At the r2SCAN+rVV10 level, Gd(OH)2I [#11] shows an exfoliation energy of 27.6 meV/Å², an exfoliation energy of 56 meV/atom, an exfoliation energy without relaxing the layer of 34.3 meV/Å² and a layer ionisation energy of 6.08 eV. At the r2SCAN+rVV10 level, ScInTe3 [#36] shows an exfoliation energy of 16.5 meV/Å² and an exfoliation energy without the dispersion term of 3.49 meV/Å².